Computed values

NaInSe₂ (P3̄m1) was studied in PBEsol, where its conventional cell volume (Z = 1) equals 95.66 Å³.
Within rev-vdW-DF2, Ge2BiSb3Te8 (Pm) is found to have a unit cell volume of 442.2 Å³ and a number of formula units Z of 1.
CsTiBr₃ (P6₃/mmc) was studied in MACE-MPA-0 (machine-learned potential), where its unit cell volume equals 343.1 Å³ and its number of formula units Z equals 2.
Within LDA, PbSiGe2 (P3m1) is found to have a cell volume V (4 atoms) of 98.80 Å³ and a volume per atom of 24.70 Å³.
Within B1WC, CdMg₃STe₃ (R3m) is found to have a volume of the conventional unit cell (hexagonal axes) of 727.5 Å³ and a number of formula units Z of 3.
Within PBEsol, Cu₂InAlSe₃S (P1) is found to have a cell volume of 174.0 Å³, a number of atoms in the cell of 8 and a volume per atom of 21.75 Å³.
BaYCa2Pt (P4/mmm) was studied in PET-OMat-S (machine-learned potential), where its unit-cell volume equals 186.7 Å³ and its number of formula units Z equals 1.
Within r2SCAN, CsLaP₂S₆ (P2₁/c) is found to have a cell volume (40 atoms) of 1084 Å³ and a volume per atom of 27.09 Å³.
Zn₄Ag₄Bi₃Sb (I4mm) was studied in LDA, where its unit-cell volume equals 472.6 Å³, its number of formula units Z equals 2 and its volume per atom equals 19.69 Å³.
Within PET-OMAD-S (machine-learned potential), Cu (Fm-3m) is found to have a unit cell volume (4 atoms) of 45.27 Å³ and a volume per atom of 11.32 Å³.
Within EAM (force field), ZrAuCu (P6̄m2) is found to have a volume of the unit cell (3 atoms) of 53.17 Å³ and a volume per atom of 17.72 Å³.
Within HSE06+D3, SnGeS2Se2 (C2/m) is found to have a cell volume (12 atoms) of 284.1 Å³ and a volume per atom of 23.68 Å³.
Within LDA, Cs₂KTlF₄ (Cm) is found to have a unit cell volume of 359.6 Å³ and a number of formula units Z of 2.
Within PET-OMat-S (machine-learned potential), α-Si₃N₄ is found to have a volume of the conventional unit cell of 298.7 Å³ and a number of atoms in the cell of 28.
ZrIr₂In (Pmmm) was studied in HISS, where its unit cell volume (4 atoms) equals 67.73 Å³.
hcp Cd (P6₃/mmc) was studied in PBE, where its unit cell volume (2 atoms) equals 45.77 Å³ and its volume per atom equals 22.88 Å³.
CoNiB₂ (Pmn2₁) was studied in r2SCAN, where its unit-cell volume (Z = 2) equals 61.96 Å³ and its volume per atom equals 7.745 Å³.
Within rev-vdW-DF2, OF2 (Pnma) is found to have a unit-cell volume (Z = 4) of 166.7 Å³.
KBaVS4 (Pnma) was studied in r2SCAN+rVV10, where its unit cell volume equals 740.6 Å³, its number of formula units Z equals 4 and its volume per atom equals 26.45 Å³.
Hf₇Ti₂Ge₂N₈ (P6̄m2) was studied in r2SCAN, where its unit cell volume equals 234.8 Å³, its number of formula units Z equals 1 and its volume per atom equals 12.36 Å³.
Li₃LaO₃ (R3̄) was studied in HSEsol, where its unit cell volume (hexagonal axes) equals 509.5 Å³ and its number of atoms in the cell equals 42.
Within SOGGA, ZrPt₂Zn (Fm3̄m) is found to have a unit cell volume (Z = 4) of 257.5 Å³.
Within PBEsol, fcc Ni is found to have a volume of the conventional unit cell of 41.58 Å³, a number of atoms in the cell of 4 and a volume per atom of 10.39 Å³.
MgB₄ (Pnma) was studied in r2SCAN+rVV10, where its unit-cell volume equals 176.8 Å³, its number of formula units Z equals 4 and its volume per atom equals 8.840 Å³.
Within PET-OMat-S (machine-learned potential), Mn₂Fe₃Ge₃ (R3̄m) is found to have a unit cell volume (hexagonal axes) of 280.0 Å³ and a number of formula units Z of 3.
Within r2SCAN, RhInSn₂ (Cmcm) is found to have a volume of the conventional unit cell of 344.3 Å³ and a number of formula units Z of 4.
AlCu (P4/mmm) was studied in PET-OMAD-S (machine-learned potential) (remark: doubtful: it relaxed to a cell whose proportions differ from the given one's by over 8%), where its conventional cell volume (2 atoms) equals 25.96 Å³ and its volume per atom equals 12.98 Å³.
CsMgH3 (Pm-3m) was studied in r2SCAN, where its unit cell volume equals 76.30 Å³ and its number of formula units Z equals 1.
zinc-blende CdS (F4̄3m) was studied in RPBE, where its cell volume V equals 216.8 Å³, its number of formula units Z equals 4 and its volume per atom equals 27.10 Å³.
Within PBE+U, NaMn₃Ru₄O₁₂ (Im3̄) is found to have a unit cell volume (Z = 2) of 431.6 Å³.
Within MACE-MPA-0 (machine-learned potential), PbF₂ (Fm3̄m) is found to have a unit cell volume of 217.2 Å³ and a number of atoms in the cell of 12.
CdMgSSe (P3m1) was studied in PET-OMat-S (machine-learned potential), where its cell volume V equals 106.0 Å³ and its number of atoms in the cell equals 4.